DFT results

[HSE06, on r²SCAN's cells] CdK4Rb2P2Te in R-3m, rhombohedral: slope of the HSE06 band gap with pressure = 147 meV per GPa, HSE06 gap's slope with the logarithm of the volume = -2.32 eV